Computed values

Pb (space group #229); PET-OMat-S (machine-learned potential); ΔE vs. FCC 16.40 meV/atom
Ni (space group #229); EAM (force field); ΔE vs. FCC 48.17 meV/atom